With HSE06, we obtain for trigonal NaAgRuCl$_6$ in P312, trigonal (remark: doubtful: the run may have ended in a false, metastable or unconverged electronic or spin state) a largest on-site spin moment of 1.284 μB.

With rSCAN, we obtain for the (100) surface of Ga5P3As2 in Imm2 (7.8 Å film) a calculated direct band gap of 1.473 eV. Measurements on GaP0.6As0.4 (alloy, F-43m) find a smallest direct gap of 2.16 eV (polycrystal, 1e+17 carriers per cm³, 300 K, electroreflectance).

Calculations on the (10-1) surface of CaHf(AsO4)2 in C2/m with r2SCAN+rVV10 yield a surface ionisation energy of 7.57 eV.

Calculations on tetragonal Mg$_5$Pt$_4$Sn in P4/mmm, tetragonal with r2SCAN yield a volume-normalised absorption cross-section of a small spherical particle in water over 400–700 nm of 17 μm²/μm³ and a volume-normalised absorption cross-section of a small spherical particle in water over 700–1350 nm of 3.2 μm²/μm³.